First-principles data

Q: What does HSE give for a (100) slab of Co1 Cu2 O2 Se2 Sr2 (I4/mmm) (5.8 Å film)?
A: The maximum local spin moment is 2.541 μ_B.

Q: What does r²SCAN give for Ca3Cu2Ga2 (Pbcm)?
A: The intraband plasma frequency is 1.93 eV, the rms Fermi velocity ⟨v_F²⟩^(1/2) is 2.63 ×10⁵ m/s, the ρλ is 37.7 ×10⁻¹⁶ Ω m², the plasma frequency along the direction where it is lowest is 1.48 eV, the largest principal plasma frequency is 2.47 eV and the ρλ product along the best axis is 24.9 ×10⁻¹⁶ Ω m².

Q: What does r²SCAN give for Ag1 Cl1 F6 K2 (P-1)?
A: The mean atoms-in-molecules (AIM) basin volume for K is 20.0 Å^3, the mean atoms-in-molecules (AIM) basin volume for Ag is 14.3 Å^3, the mean atoms-in-molecules (AIM) basin volume for Cl is 29.5 Å^3 and the mean atoms-in-molecules (AIM) basin volume for F is 16.5 Å^3.

Task: estimate the DFT-LDA result for a sheet of Cu2Sb2Se5 (C2/m) (2 layers).
Answer: density of electronic states g(E) within roughly 0.2 eV on either side of the Fermi level 0.556 states/eV per atom

Q: What does r2SCAN+SOC give for rubidium iodate (Pmn2_1)?
A: The VB spin splitting is 29 meV, the VB spin-splitting coefficient α is 0.37 eV Å, the spin splitting Δ_CB is 130 meV and the coefficient α of the linear-in-k spin splitting in the conduction band is 1.1 eV Å.

Task: estimate the r²SCAN result for Ag1 Mg3 Sn4 Sr2 (P-4m2).
Answer: n(Ag 4d) per atom summed over filled states 9.8, occupied Ag 4d band center relative to the Fermi level -4.65 eV, n(Sn 5s) per atom summed over filled states 1.7, occupied Sn 5s band center relative to the Fermi level -7.18 eV, n(Sn 5p) per atom summed over filled states 3.8 and occupied Sn 5p band center relative to the Fermi level -2.08 eV

Q: What does r2SCAN+rVV10 give for CoOs(NH3)6(SCN)6 (P-1)?
A: The site-resolved magnetic moment (Os) is 0.53 μ_B.

Task: estimate the r2SCAN+rVV10 result for C5H10N2O2 (P2_1/c).
Answer: incompressibility 15 GPa